First-principles data

| formula | symmetry | functional | resistivity–mean free path product along the worst axis [×10⁻¹⁶ Ω m²] |
|---|---|---|---|
| Er3Cu4Si4 | Immm | DFT-r2SCAN | 48.2 |
| CaPd2Si2 | P4/nmm | DFT-r2SCAN | 27.5 |
| Sn5Te4S | I4/mmm | r²SCAN+rVV10 | 440 |
| Tm2Cu2In | P4/mbm | DFT-r2SCAN | 18.5 |
| Pd8AuIn2 | C2/m | DFT-r2SCAN | 16.5 |
| ordered Hf0.8Zr0.2C | I4/m | DFT-r2SCAN | 30.5 |
| Mn2Co | Cmcm | DFT-r2SCAN | 130 |
| Sc3CuGa3Ge2 | P-62m | DFT-r2SCAN | 22.7 |